Computed values

Compound & Space group & Functional & Mean imaginary dielectric constant ε₂ due to interband transitions at wavelengths of 800 to 2500 nm \\
\hline
CaRhAl4 & Pmma & r²SCAN & 13 \\
tetragonal SrNi4Sn6 & I-42m & r²SCAN & 33 \\
Ti2CrPd & P4/mmm & r²SCAN & 36 \\
tetragonal Ag2AuAl & P4/nmm & r²SCAN & 33 \\
tetragonal Hf3Mn2Al & P4/mmm & r²SCAN & 19 \\
orthorhombic Hf2NiPt5 & Pbam & r²SCAN & 11 \\
orthorhombic Ta2Nb10InSn3 & Pmmm & r²SCAN & 42 \\
tetragonal Pt12CuZn3 & P4/mmm & r²SCAN & 49 \\